First-principles data

When CaPbZn2F8 (space group I-4) is calculated with r²SCAN, the electron occupation of the 2p subshell per fluorine atom is 5.7 and the centroid of the occupied F 2p PDOS (E$_{VBM}$ = 0) is -2.90 eV.
We ran r²SCAN on Cu1 Li3 O3 (space group No. 136) and found that its electron occupation of the 3d subshell per copper atom is 9.0, its centroid of the occupied Cu 3d PDOS (E$_{VBM}$ = 0) is -2.67 eV, its electron occupation of the 2p subshell per oxygen atom is 5.2 and its centroid of the occupied O 2p PDOS (E$_{VBM}$ = 0) is -1.86 eV.
We ran r²SCAN on Ga1 Ni3 V2 (space group No. 65) and found that its electron occupation of the 4p subshell per gallium atom is 2.7 and its occupied Ga 4p band center relative to the Fermi level is -3.88 eV.
When Co1 Ge1 Nb4 (space group No. 124) is calculated with r²SCAN, the electron occupation of the 4d subshell per niobium atom is 4.2, the occupied Nb 4d band center relative to the Fermi level is -2.08 eV, the electron occupation of the 3d subshell per cobalt atom is 7.8, the occupied Co 3d band center relative to the Fermi level is -2.22 eV, the electron occupation of the 4s subshell per germanium atom is 1.2 and the occupied Ge 4s band center relative to the Fermi level is -9.52 eV.
We ran r²SCAN on C1 Ga2 N1 V4 (space group No. 164) and found that its electron occupation of the 3d subshell per vanadium atom is 3.8, its occupied V 3d band center relative to the Fermi level is -2.65 eV, its electron occupation of the 4s subshell per gallium atom is 1.1, its occupied Ga 4s band center relative to the Fermi level is -6.81 eV, its electron occupation of the 4p subshell per gallium atom is 2.3 and its occupied Ga 4p band center relative to the Fermi level is -3.63 eV.
We ran r²SCAN on Al2 Au6 Ba1 Sn2 (space group No. 2) and found that its electron occupation of the 5s subshell per tin atom is 1.7, its occupied Sn 5s band center relative to the Fermi level is -7.05 eV, its electron occupation of the 5p subshell per tin atom is 2.8 and its occupied Sn 5p band center relative to the Fermi level is -3.09 eV.
When Mg1 Mn2 S4 (space group No. 141) is calculated with r²SCAN, the electron occupation of the 3d subshell per manganese atom is 5.2, the occupied Mn 3d band center relative to the Fermi level is -3.49 eV, the electron occupation of the 3p subshell per sulfur atom is 5.0 and the occupied S 3p band center relative to the Fermi level is -3.36 eV.
We ran r²SCAN on Mg14 Nb1 Sb1 (space group No. 38) and found that its electron occupation of the 4d subshell per niobium atom is 5.0, its occupied Nb 4d band center relative to the Fermi level is -1.53 eV, its electron occupation of the 5s subshell per antimony atom is 1.8, its occupied Sb 5s band center relative to the Fermi level is -10.06 eV, its electron occupation of the 5p subshell per antimony atom is 4.4 and its occupied Sb 5p band center relative to the Fermi level is -3.64 eV.
When Mg2 Zn1 (space group No. 180) is calculated with r²SCAN, the electron occupation of the 3d subshell per zinc atom is 10 and the occupied Zn 3d band center relative to the Fermi level is -7.75 eV.
When TaZn2Ga4 (space group I4/mmm) is calculated with r²SCAN, the electron occupation of the 5d subshell per tantalum atom is 4.6, the occupied Ta 5d band center relative to the Fermi level is -3.14 eV, the electron occupation of the 3d subshell per zinc atom is 9.9, the occupied Zn 3d band center relative to the Fermi level is -8.19 eV, the electron occupation of the 4s subshell per gallium atom is 1.1 and the occupied Ga 4s band center relative to the Fermi level is -7.27 eV.
We ran r2SCAN+U on F6 K1 Rb2 V1 (space group No. 12) and found that its electron occupation of the 2p subshell per fluorine atom is 5.7 and its centroid of the occupied F 2p PDOS (E$_{VBM}$ = 0) is -4.55 eV.
When At1 Br1 Sn1 (space group No. 62) is calculated with r2SCAN+rVV10, the electron occupation of the 5s subshell per tin atom is 1.9, the centroid of the occupied Sn 5s PDOS (E$_{VBM}$ = 0) is -5.36 eV, the electron occupation of the 5p subshell per tin atom is 1.6, the electron occupation of the 6p subshell per astatine atom is 5.2, the centroid of the occupied At 6p PDOS (E$_{VBM}$ = 0) is -1.45 eV and the electron occupation of the 4p subshell per bromine atom is 5.3.
When beta-PtO2 (space group Pnnm) is calculated with r²SCAN, the electron occupation of the 5d subshell per platinum atom is 7.6, the centroid of the occupied Pt 5d PDOS (E$_{VBM}$ = 0) is -4.22 eV, the electron occupation of the 2p subshell per oxygen atom is 4.9 and the centroid of the occupied O 2p PDOS (E$_{VBM}$ = 0) is -4.61 eV.
When C$_6$H$_{34}$B$_{20}$N$_2$O$_2$ (space group No. 2) is calculated with r2SCAN+rVV10, the electron occupation of the 2p subshell per oxygen atom is 4.6, the centroid of the occupied O 2p PDOS (E$_{VBM}$ = 0) is -3.62 eV, the electron occupation of the 2p subshell per nitrogen atom is 4.2 and the centroid of the occupied N 2p PDOS (E$_{VBM}$ = 0) is -7.18 eV.
We ran r²SCAN on Ga1 N1 O1 Zn1 (space group No. 29) and found that its electron occupation of the 3d subshell per zinc atom is 9.9, its centroid of the occupied Zn 3d PDOS (E$_{VBM}$ = 0) is -5.04 eV, its electron occupation of the 4s subshell per gallium atom is 0.7, its centroid of the occupied Ga 4s PDOS (E$_{VBM}$ = 0) is -6.93 eV, its electron occupation of the 4p subshell per gallium atom is 0.9 and its centroid of the occupied Ga 4p PDOS (E$_{VBM}$ = 0) is -3.60 eV.
When Ag1 La1 Se3 Sr1 (space group No. 62) is calculated with r2SCAN+rVV10, the electron occupation of the 4d subshell per silver atom is 9.8, the centroid of the occupied Ag 4d PDOS (E$_{VBM}$ = 0) is -3.76 eV, the electron occupation of the 5d subshell per lanthanum atom is 1.9, the electron occupation of the 4f subshell per lanthanum atom is 0.2, the centroid of the occupied La 4f PDOS (E$_{VBM}$ = 0) is -1.09 eV and the electron occupation of the 4p subshell per selenium atom is 4.9.
When B2 Ni1 O6 Sr2 (space group No. 12) is calculated with r2SCAN+U, the electron occupation of the 3d subshell per nickel atom is 8.2, the centroid of the occupied Ni 3d PDOS (E$_{VBM}$ = 0) is -2.50 eV, the electron occupation of the 2p subshell per boron atom is 1.0, the centroid of the occupied B 2p PDOS (E$_{VBM}$ = 0) is -4.33 eV, the electron occupation of the 2p subshell per oxygen atom is 5.1 and the centroid of the occupied O 2p PDOS (E$_{VBM}$ = 0) is -2.61 eV.
We ran r²SCAN on Al3 Hf2 Si2 (space group No. 12) and found that its electron occupation of the 5d subshell per hafnium atom is 3.4, its occupied Hf 5d band center relative to the Fermi level is -3.07 eV, its electron occupation of the 3p subshell per aluminum atom is 2.1, its occupied Al 3p band center relative to the Fermi level is -4.85 eV, its electron occupation of the 3p subshell per silicon atom is 2.9 and its occupied Si 3p band center relative to the Fermi level is -4.78 eV.
When half-Heusler YPdSb is calculated with r²SCAN, the electron occupation of the 5p subshell per antimony atom is 3.8 and the centroid of the occupied Sb 5p PDOS (E$_{VBM}$ = 0) is -3.21 eV.
We ran r2SCAN+rVV10 on C4H8MgN2O8S (space group P-1) and found that its electron occupation of the 2p subshell per nitrogen atom is 3.6, its centroid of the occupied N 2p PDOS (E$_{VBM}$ = 0) is -3.45 eV, its electron occupation of the 1s subshell per hydrogen atom is 0.4, its centroid of the occupied H 1s PDOS (E$_{VBM}$ = 0) is -6.64 eV, its electron occupation of the 2p subshell per carbon atom is 2.2 and its centroid of the occupied C 2p PDOS (E$_{VBM}$ = 0) is -5.54 eV.
When Bi12 O20 Ru1 (space group No. 197) is calculated with r²SCAN, the electron occupation of the 2p subshell per oxygen atom is 5.0 and the centroid of the occupied O 2p PDOS (E$_{VBM}$ = 0) is -4.26 eV.
When Pt1 Rh1 Te4 (space group No. 10) is calculated with r2SCAN+rVV10, the electron occupation of the 5p subshell per tellurium atom is 4.1 and the occupied Te 5p band center relative to the Fermi level is -3.40 eV.
When Cu1 Ni6 V1 (space group No. 187) is calculated with r²SCAN, the electron occupation of the 3d subshell per vanadium atom is 3.9, the occupied V 3d band center relative to the Fermi level is -2.70 eV, the electron occupation of the 3d subshell per nickel atom is 8.8, the occupied Ni 3d band center relative to the Fermi level is -2.08 eV, the electron occupation of the 3d subshell per copper atom is 9.7 and the occupied Cu 3d band center relative to the Fermi level is -2.99 eV.
We ran r2SCAN+U on F4 In1 Mn1 (space group No. 2) and found that its electron occupation of the 2p subshell per fluorine atom is 5.6 and its centroid of the occupied F 2p PDOS (E$_{VBM}$ = 0) is -4.73 eV.
We ran r²SCAN on Ba3In4O9 (space group R32) and found that its electron occupation of the 2p subshell per oxygen atom is 5.1 and its centroid of the occupied O 2p PDOS (E$_{VBM}$ = 0) is -1.52 eV.
When Br2 Ce1 Cl4 K2 (space group No. 12) is calculated with r2SCAN+rVV10, the electron occupation of the 3p subshell per potassium atom is 6.0, the centroid of the occupied K 3p PDOS (E$_{VBM}$ = 0) is -11.50 eV, the electron occupation of the 5d subshell per cerium atom is 2.1, the electron occupation of the 4f subshell per cerium atom is 1.0, the centroid of the occupied Ce 4f PDOS (E$_{VBM}$ = 0) is -0.60 eV and the electron occupation of the 4p subshell per bromine atom is 5.4.
When Hf6RhBi2 (space group P-62m) is calculated with r²SCAN, the electron occupation of the 5d subshell per hafnium atom is 3.1, the occupied Hf 5d band center relative to the Fermi level is -1.96 eV, the electron occupation of the 4d subshell per rhodium atom is 8.2, the occupied Rh 4d band center relative to the Fermi level is -3.45 eV, the electron occupation of the 6s subshell per bismuth atom is 1.5 and the occupied Bi 6s band center relative to the Fermi level is -12.09 eV.
When Mg3 O4 Zn1 (space group No. 123) is calculated with r²SCAN, the electron occupation of the 3d subshell per zinc atom is 9.9, the centroid of the occupied Zn 3d PDOS (E$_{VBM}$ = 0) is -4.86 eV, the electron occupation of the 2p subshell per oxygen atom is 5.5 and the centroid of the occupied O 2p PDOS (E$_{VBM}$ = 0) is -2.83 eV.
We ran r2SCAN+U on F5 Pu1 Rb2 (space group No. 62) and found that its electron occupation of the 4p subshell per rubidium atom is 6.0, its centroid of the occupied Rb 4p PDOS (E$_{VBM}$ = 0) is -10.76 eV, its electron occupation of the 6d subshell per plutonium atom is 0.9, its centroid of the occupied Pu 6d PDOS (E$_{VBM}$ = 0) is -5.71 eV, its electron occupation of the 5f subshell per plutonium atom is 5.2 and its centroid of the occupied Pu 5f PDOS (E$_{VBM}$ = 0) is -0.46 eV.
When KCeSiSe4 (space group P21) is calculated with r2SCAN+rVV10, the electron occupation of the 4p subshell per selenium atom is 4.6 and the centroid of the occupied Se 4p PDOS (E$_{VBM}$ = 0) is -2.84 eV.
We ran r²SCAN on Al1 F6 Li1 Rb2 (space group No. 166) and found that its electron occupation of the 4p subshell per rubidium atom is 5.9, its centroid of the occupied Rb 4p PDOS (E$_{VBM}$ = 0) is -6.45 eV, its electron occupation of the 3p subshell per aluminum atom is 0.5, its centroid of the occupied Al 3p PDOS (E$_{VBM}$ = 0) is -2.80 eV, its electron occupation of the 2p subshell per fluorine atom is 5.8 and its centroid of the occupied F 2p PDOS (E$_{VBM}$ = 0) is -1.32 eV.
When Fe12 P7 Tm2 (space group No. 174) is calculated with r²SCAN, the electron occupation of the 5d subshell per thulium atom is 2.5, the electron occupation of the 3d subshell per iron atom is 6.8, the occupied Fe 3d band center relative to the Fermi level is -2.68 eV, the electron occupation of the 3p subshell per phosphorus atom is 3.8 and the occupied P 3p band center relative to the Fermi level is -5.40 eV.